First-principles data

We ran r²SCAN on SrO$_3$ (Aea2) and found that its vibrational entropy at 50 K is 9.6 J/(mol K), its vibrational entropy at 100 K is 30.4 J/(mol K), its vibrational entropy at 200 K is 68.4 J/(mol K), its vibrational entropy at 298 K is 97.6 J/(mol K), its vibrational entropy at 600 K is 158.0 J/(mol K) and its vibrational entropy at 1000 K is 206.4 J/(mol K).